DFT results

| crystal | space group | method | plasma frequency [eV] | rms Fermi velocity [×10⁵ m/s] | resistivity times mean free path [×10⁻¹⁶ Ω m²] | lowest plasma frequency [eV] | highest plasma frequency [eV] | resistivity times mean free path along best axis [×10⁻¹⁶ Ω m²] |
|---|---|---|---|---|---|---|---|---|
| YIrGaAl4 | P4/mmm | r²SCAN | 4.64 | 8.20 | 19.5 | 3.26 | 5.19 | 15.6 |